Compound; Space group; Case; Theory; Result; lab value
Th3Ti2N6; I4/mmm; -; r²SCAN, harmonic; "ratio of upper to lower edge energy of the lowest-energy phonon gap with the r2SCAN meta-GGA (taken as 1 if gapless) 1.04; E_ZPE (r2SCAN) 57.5 meV atom⁻¹; vib. entropy (298 K, r2SCAN) 265 J/(mol K)"; -
pyrite FeS2; -; pressurized to 20 GPa; PBEsol; "lowest zone-centre optic mode frequency (negative when imaginary) 242.0 cm^-1; mean coefficient of linear thermal expansion at T = 300 K 4.373 ppm/°C; Gruneisen gamma at 300 K 1.323; heat capacity C_p at 300 K 56.85 J/(mol K); S at 298.15 K 42.48 J/(mol K)"; "FeS2 (Pa-3) at ambient pressure: heat capacity = 62.17 J/(mol K) (298 K); FeS2 (pyrite, Pa-3) at ambient pressure: linear thermal expansion coefficient = 9.25 10⁻⁶/K, Grüneisen parameter = 1.47, standard entropy = 52.9 J/(mol K) (298 K)"